| compound | space group | theory | result |
|---|---|---|---|
| BaFe(CO3)2 | P-1 | r²SCAN+U shifted to the HSE06 gap | onset of direct absorption at 1 per μm 4.87 eV; calculated onset above band gap 0.93 eV; onset of direct absorption at 10 per μm 5.61 eV; direct absorption at 589 nm 0.00 per μm; efficiency of an ideal solar cell 0.5 μm thick by direct absorption 0.0 % |
| CePa2O7 | R-3m | DFT-r2SCAN | nearest neighbours (Pa–O) 2.09 Å; nearest neighbours (Ce–O) 2.31 Å |